{"compound": "Ag4Ba2SrCaBi4", "space_group": "C2/m", "method": "AM05", "remark": "doubtful: it includes the strain energy of another functional's geometry", "formation energy from the elements [eV per atom]": -0.63}
{"compound": "Cs₄Cu₂PBi", "space_group": "Amm2, orthorhombic", "method": "HSE06", "formation energy from the elements [eV per atom]": -0.33}
{"compound": "NbEu₃O₇", "space_group": "P-1, triclinic", "method": "r²SCAN", "formation energy from the elements [eV per atom]": -3.18}
{"compound": "PdVTe6", "space_group": "P-1", "method": "r²SCAN+rVV10", "formation energy from the elements [eV per atom]": -0.22}
{"compound": "TiNi2Si2", "space_group": "I4/mmm", "method": "r²SCAN", "formation energy from the elements [eV per atom]": -0.65}
{"compound": "CoNbP", "space_group": "P-62m, hexagonal", "method": "GGA-PBEsol", "formation energy from the elements [eV per atom]": -0.94}
{"compound": "ZrSc", "space_group": "Cmcm, orthorhombic", "method": "r²SCAN", "formation energy from the elements [eV per atom]": 0.00}
{"compound": "Fe3Al2Si3", "space_group": "P-1", "method": "r²SCAN", "formation energy from the elements [eV per atom]": -0.29}
{"compound": "C12H4F4Cl2O2", "space_group": "P-1", "method": "r²SCAN+D3(BJ)", "formation energy from the elements [eV per atom]": -0.46}
{"compound": "PdNi₃Sr₂Sb₄", "space_group": "P-4m2, tetragonal", "method": "r²SCAN", "formation energy from the elements [eV per atom]": -0.64}
{"compound": "Nb2RuCo3", "space_group": "P63/mmc", "method": "r²SCAN+rVV10", "remark": "doubtful: it includes the strain energy of another functional's geometry", "formation energy from the elements [eV per atom]": -0.09}
{"compound": "AgCeAs₂", "space_group": "P4/nmm, tetragonal", "method": "r²SCAN", "formation energy from the elements [eV per atom]": -0.91}
{"compound": "CaZr2Pt3", "space_group": "P4/mmm", "method": "RPA@r²SCAN", "formation energy from the elements [eV per atom]": -0.97}
{"compound": "AgLiF₅", "space_group": "I-4, tetragonal", "method": "r²SCAN", "formation energy from the elements [eV per atom]": -1.63}
{"compound": "cadmium diarsenide", "space_group": "I4₁22, tetragonal", "method": "PBEsol+D3(BJ)", "remark": "doubtful: it includes the strain energy of another functional's geometry", "formation energy from the elements [eV per atom]": 0.05, "measured": "formation enthalpy -17.5 kJ/mol (tetragonal, 298 K)"}
{"compound": "PdPbS", "space_group": "Pca21", "method": "r²SCAN", "formation energy from the elements [eV per atom]": -0.42}